Within r²SCAN, YPd3Zn9 [C2/m] is found to have a 4d-projected electron count per Y site in the occupied bands of 2.6, an occupied Y 4d band center relative to the Fermi level of -2.33 eV, a 4d-projected electron count per Pd site in the occupied bands of 9.5, an occupied Pd 4d band center relative to the Fermi level of -3.55 eV, a 3d-projected electron count per Zn site in the occupied bands of 10 and an occupied Zn 3d band center relative to the Fermi level of -7.53 eV. LiK$_2$OCl [P4/mmm] was studied in r²SCAN, where its E_above_hull equals 73 meV per atom, its E$_{coh}$ equals 3.25 eV/atom and its density ρ equals 2.15 g/cm^3. Ru$_3$Sr$_6$O$_{14}$ [P3] was studied in HSE06, where its electron band mass equals 15.00 m_e. Within r2SCAN shifted to the HSE06 gap, AgMgF6 [P-1] is found to have a refractive index in the long-wavelength limit of 1.94, an electronic dielectric constant of 3.77, a real refractive index (589 nm) of 2.17, a double refraction at long wavelengths of 0.116, an optical anisotropy Δn (589 nm) of 0.249 and an absorption threshold for vertical transitions at α = 1 μm⁻¹ of 2.14 eV. Within r2SCAN+rVV10, manganese on the nickel site (Mn$_\text{Ni}$) in double perovskite WNiCa$_2$O$_6$ (1 out of 4) is found to have a substitutional energy of -1.6 eV. AlPt$_9$Ti$_2$ [P4/mmm] was studied in r²SCAN, where its orbital-resolved DOS at E$_F$ for Ti 3d (eV⁻¹ per Ti atom) equals 0.13, its orbital-resolved DOS at E$_F$ for Pt 5d (eV⁻¹ per Pt atom) equals 0.41 and its orbital-resolved DOS at E$_F$ for Al 3p (eV⁻¹ per Al atom) equals 0.065. Within HSE06, Cd$_4$OSe$_3$ [P$\bar{4}$3m] is found to have a theoretical direct band gap of 0.77 eV. Within r2SCAN+rVV10, C$_{30}$H$_{32}$N$_2$ [P$\bar{1}$] is found to have an electron band mass of 4.40 m_e. NiTl$_2$Li$_3$O$_6$ [C2/m] was studied in r2SCAN+U, where its cell volume per atom equals 11 Å³ per atom. A (103) slab of ordered BeSe$_{0.5}$S$_{0.5}$ [I$\bar{4}$2d] (terminated by a half layer of Be over Se, from the bulk band edges) was studied in HSE06, where its surface ionisation energy equals 6.8 eV. A hafnium monovacancy (V$_\text{Hf}$) in 1T-HfS$_2$ [P$\bar{3}$m1] (growth conditions giving the lowest defect formation energy) was studied in r2SCAN+rVV10 with HSE06 band edges, where its formation energy in the +2 charge state with the Fermi level at the valence band maximum equals 2.61 eV, its formation energy in the +1 charge state with the Fermi level at the valence band maximum equals 2.98 eV, its formation energy in the 0 charge state with the Fermi level at the valence band maximum equals 3.09 eV, its formation energy in the -1 charge state with the Fermi level at the valence band maximum equals 4.39 eV, its formation energy in the -2 charge state with the Fermi level at the valence band maximum equals 5.28 eV and its formation energy in the -3 charge state with the Fermi level at the valence band maximum equals 7.23 eV. Within HSE06, In on Hf's site in amorphous HfO2 (mean over sites) (remark: this method missed its lab check; a learned potential made the glass) is found to have a vertical defect level above E$_v$, charge state 0 to -1 of 2.62 eV, an E$_c$ − E$_{vert}$(0→-1) of 2.99 eV, a vertical defect level above E$_v$, charge state -2 to -1 of 3.06 eV, an E$_c$ − E$_{vert}$(-2→-1) of 2.56 eV, a vertical defect level above E$_v$, charge state -2 to -3 of 5.31 eV and an E$_c$ − E$_{vert}$(-2→-3) of 0.31 eV. ScPt2Zn3 [P6/mmm] (-0.5% biaxial strain in the (0001) plane) was studied in HSE06, where its minimum optical phonon frequency ω$_{min}$ at the Γ point (imaginary modes negative) equals 36.67 cm-1. Within r²SCAN, AuAgCu$_2$ [Cm] is found to have a DOS at E$_F$ of 0.29 per eV per atom. LiKGeO$_3$ [Cmcm] was studied in r²SCAN, where its E_above_hull equals 38 meV per atom, its E$_{coh}$ equals 4.47 eV/atom and its density ρ equals 3.84 g/cm^3. AgCrSnSe2S2 [Imm2] was studied in r²SCAN, where its average phonon frequency of the Ag atoms equals 84 cm-1, its average phonon frequency of the Cr atoms equals 219 cm-1, its average phonon frequency of the Sn atoms equals 130 cm-1, its average phonon frequency of the Se atoms equals 159 cm-1 and its average phonon frequency of the S atoms equals 246 cm-1.